{"formula": "Mn₂FePt₉", "sg": "P3̄m1", "xc": "hybrid DFT (HSE06)", "theoretical bandgap energy [eV]": 0.00}
{"formula": "Sr₃GeO₅", "sg": "P4/ncc", "case": "absolute temperature 300 K", "xc": "DFT (r2SCAN)", "median mean free path of heat-carrying phonons [nm]": 9.5, "median velocity of the phonons responsible for heat conduction [km/s]": 2.2, "median lifetime of heat-carrying phonons [ps]": 4.4}
{"formula": "PtAgAu₂", "sg": "Cmmm", "xc": "DFT (r2SCAN)", "ε1 at 633 nm": -8.4, "ε2 at 633 nm": 16}
{"formula": "AgAu₅Sb₆", "sg": "C2/m", "xc": "DFT (r2SCAN)", "volume per atom [Å³ per atom]": 23.3}
{"formula": "CuGaS₁.₅Te₀.₅", "sg": "I4̄2d", "case": "randomly mixed alloy", "xc": "hybrid DFT (HSE06)", "bandgap calculated with spin–orbit coupling (SOC) [eV]": 1.53}
{"formula": "Au₈SnSb₂", "sg": "P1̄", "xc": "DFT (r2SCAN)", "ρ × λ (worst axis) [×10⁻¹⁶ Ω m²]": 19.2}
{"formula": "NbIr₃(110) on a BP(110) substrate", "xc": "r²SCAN+rVV10", "smallest cross-interface atomic separation [Å]": 2.08, "interfacial dipole shift [eV]": -0.83}
{"formula": "BaAgAs₂", "sg": "Cmcm", "xc": "r²SCAN+rVV10", "5p-projected electron count per Ba site in the occupied bands": 6.0, "centre of gravity of the occupied Ba 5p states with respect to the Fermi energy [eV]": -13.54, "4d-projected electron count per Ag site in the occupied bands": 9.8, "centre of gravity of the occupied Ag 4d states with respect to the Fermi energy [eV]": -5.09, "4s-projected electron count per As site in the occupied bands": 1.8, "centre of gravity of the occupied As 4s states with respect to the Fermi energy [eV]": -10.69}
{"formula": "K₂BaSnI₆", "sg": "R3", "case": "uniaxial [112̄0] strain of -1.6%", "xc": "hybrid DFT (HSE06)", "theoretical bandgap energy [eV]": 3.60}
{"formula": "W₂SeS₃", "sg": "Pm", "case": "sulfur antisite on the selenium site, under the most favorable growth conditions for the defect", "xc": "r²SCAN+rVV10 with HSE06 band edges", "defect formation energy with EF halfway between the VBM and CBM [eV]": -0.04}
{"formula": "YAgTeSe", "sg": "P2₁", "xc": "r²SCAN+rVV10 and r²SCAN", "remark": "signs depend on the cell's orientation", "piezoelectric strain tensor component d14 [pC/N]": 12.0, "piezoelectric strain tensor component d16 [pC/N]": -1.2, "piezoelectric strain tensor component d21 [pC/N]": -2.6, "piezoelectric strain tensor component d22 [pC/N]": -1.7, "piezoelectric strain tensor component d23 [pC/N]": 5.2, "piezoelectric strain tensor component d25 [pC/N]": 0.9}
{"formula": "Gd₂Ta₂O₇Cl₂", "sg": "C2/m", "xc": "hybrid DFT (HSE06)", "theoretical bandgap energy [eV]": 4.64}
{"formula": "Cs3NpCl8", "sg": "Cc", "xc": "r²SCAN+U", "spin splitting between the valence band edges [eV]": 0.02, "energy of the other spin channel's band edge above the conduction band minimum [eV]": 1.39}
{"formula": "Cu₂HfSeS₂", "sg": "C2/m", "xc": "DFT (r2SCAN)", "energy above the convex hull [meV per atom]": 24, "cohesive energy (E_coh) [eV atom⁻¹]": 4.72, "ρ_calc [g/cc]": 6.51, "formation energy with SOC [eV atom⁻¹]": -0.955}
{"formula": "LaMgAl₁₁O₁₉", "sg": "P6₃mc", "xc": "DFT (r2SCAN)", "stiffness matrix element C11 [GPa]": 413, "stiffness matrix element C12 [GPa]": 165, "stiffness matrix element C13 [GPa]": 103, "stiffness matrix element C33 [GPa]": 322, "stiffness matrix element C44 [GPa]": 110}
{"formula": "BaLaAgTe₃", "sg": "P2₁/m", "xc": "r²SCAN+rVV10", "avg. Bader charge (Ag) [e]": 0.05, "avg. Bader charge (Ba) [e]": 1.42, "avg. Bader charge (La) [e]": 1.74, "avg. Bader charge (Te) [e]": -1.07}